{"formula": "Hg2B", "sg": "P42/mnm", "xc": "PET-MAD-S 1.6 (machine-learned potential)", "unit cell volume [Å³]": 112.6, "number of formula units Z": 2}
{"formula": "Ni3Pb4Pt2", "sg": "P3m1, No. 156", "xc": "PET-OMat-S (machine-learned potential)", "volume of the unit cell (9 atoms) [Å³]": 176.4, "volume per atom [Å³]": 19.60}
{"formula": "Tm (thulium)", "sg": "Fm-3m, No. 225", "xc": "r2SCAN meta-GGA", "unit cell volume (4 atoms) [Å³]": 120.3}
{"formula": "Ca2(O2)F2", "sg": "Cmce", "xc": "r2SCAN meta-GGA", "unit cell volume [Å³]": 298.1, "number of atoms in the cell": 24}
{"formula": "Be2Cr3F13", "sg": "R-3m", "xc": "r2SCAN+U", "cell volume V (hexagonal axes, Z = 3) [Å³]": 1035}
{"formula": "BaIrRhSn2", "sg": "F222, No. 22", "xc": "DFT (PBEsol)", "remark": "doubtful: it relaxed to a cell whose proportions differ from the given one's by over 8%", "cell volume (20 atoms) [Å³]": 466.8, "volume per atom [Å³]": 23.34}
{"formula": "BRh2Zn2", "sg": "P4/mbm, No. 127", "xc": "r2SCAN meta-GGA", "cell volume (10 atoms) [Å³]": 129.6}
{"formula": "Mn3V", "sg": "Pm-3m, No. 221", "xc": "HSEsol", "volume of the conventional unit cell (4 atoms) [Å³]": 42.94}